| Compound | Space group | Functional | Total spin moment [μB per formula unit] |
|---|---|---|---|
| TaNbNi<sub>4</sub> | P4/mmm, #123 | r2SCAN | 0.00 |